intermetallic FePt5 in Amm2, orthorhombic was studied in DFT-r2SCAN, where its net moment per formula unit equals 5.19 μB.

α-tungsten trioxide in P4/nmm, tetragonal was studied in DFT-HSE06, where its net moment per formula unit equals 0.00 μB.

Within DFT-r2SCAN, Sc12Co6Al in Im-3 is found to have a net moment per formula unit of 0.91 μB.

Within r2SCAN+rVV10, Sc2SbTe in P4/mmm, tetragonal is found to have a net moment per formula unit of 0.00 μB.

Ac3Al2S7 (actinium aluminum sulfide) in P63, hexagonal was studied in DFT-r2SCAN, where its net moment per formula unit equals 0.00 μB.

Within r2SCAN+rVV10, indium oxyfluoride in Pmn21, orthorhombic is found to have a net moment per formula unit of 0.00 μB.

LiZrCoSi (lithium zirconium cobalt silicide) in P-43m, cubic was studied in optB86b-vdW, where its net moment per formula unit equals 0.35 μB.

Within DFT-PBEsol, FeIn2Si in P63/mmc (remark: another spin order may be lower) is found to have a net moment per formula unit of 0.91 μB.